First-principles data

r²SCAN run on GaAlB2O6 [R-3, rhombohedral] finished: vibrational free energy (50 K) = 110 meV/atom, vibrational free energy (100 K) = 109 meV/atom, vibrational free energy (200 K) = 106 meV/atom, vibrational free energy (298 K) = 97 meV/atom, vibrational free energy (600 K) = 43 meV/atom, vibrational free energy (1000 K) = -77 meV/atom
r2SCAN+U run on MoWO4 [Cmmm, orthorhombic] finished: vibrational free energy (50 K) = 71 meV/atom, vibrational free energy (100 K) = 70 meV/atom, vibrational free energy (200 K) = 62 meV/atom, vibrational free energy (298 K) = 48 meV/atom, vibrational free energy (600 K) = -32 meV/atom, vibrational free energy (1000 K) = -192 meV/atom